| Formula | Symmetry | System | Method | Remark | Result |
|---|---|---|---|---|---|
| NiMnF$_6$ | R$\bar{3}$ | T/K = 600 | r2SCAN+U | - | median free path (heat carriers) 13 nm; median speed (heat carriers) 3.3 km/s; median lifetime (heat carriers) 3.7 ps |
| Li$_2$Ba$_2$Se$_3$ | R$\bar{3}$m | - | hybrid DFT (HSE06) | - | calculated least direct gap 3.40 eV |
| SrMn$_2$ScAsO$_3$ | I4mm | (001) surface | DFT (r2SCAN) | may be polar | surface energy 1.19 J/m² |
| suolunite (Ca$_2$Si$_2$O$_5$(OH)$_2$·H$_2$O) | - | - | hybrid DFT (HSE06) | - | calculated band gap 7.07 eV |